zincblende SiC, N(C)–V(Si) pair by HSE (remark: v_Si(+1) can rearrange into a lower defect; v_Si can rearrange into a lower defect) -> pair binding energy for p-type limit, E_F = E_v (isolated defects minus complex) 0.40 eV
anti-NiAs-type NbN, under +3.38% shear between [0001] and [1-100] by PBEsol+DMFT -> largest screened d-shell local moment in the paramagnetic phase 0.044 μ_B, largest instantaneous d-shell magnetic moment 1.566 μ_B, m*/m_band 1.074
UNiP2 [P4/nmm] by AM05 -> average DOS within approximately ±0.4 eV of the Fermi level 1.437 states/eV per atom, degree of spin polarisation around E_F 45.23 %, maximum local spin moment 1.077 μ_B
CsGeTaS5 [P-1] by HSE06 + SOC -> intrinsic S at T = 900 K (DOS scattering model) -926 uV/K
Sc2(HPO3)3 [P6_3/m, #176], absolute temperature 300 K by r²SCAN -> frequency ω at which the normalized cumulative κ_L reaches 50% 42 cm^-1
Zr6MnAg [I4/mmm, #139] by r²SCAN -> theoretical electronic band gap 0.00 eV
NaLi3Pa2Se6 [C2/m] by r²SCAN -> m_e* 5.00 mₑ
Tb2Te4O11 [C2/c, #15] by r²SCAN -> F_vib(50 K) 61 meV per atom, F_vib(100 K) 58 meV per atom, F_vib(200 K) 46 meV per atom, F_vib(298 K) 26 meV per atom, F_vib(600 K) -72 meV per atom, F_vib(1000 K) -259 meV per atom